{"compound": "TlBi", "space_group": "Pm-3m", "method": "DFT (r2SCAN)", "unit cell volume (Z = 1) [Å³]": 61.66}
{"compound": "Mn2NiRh5B2", "space_group": "P4/mbm", "method": "DFT (r2SCAN)", "volume of the unit cell [Å³]": 245.4, "number of atoms in the cell": 20}